Task: estimate the r2SCAN with the coupling to phonons result for ScIn2S4 in R-3m.
Answer: linear specific heat coefficient at the r2SCAN level 18.77 mJ/(mol K²)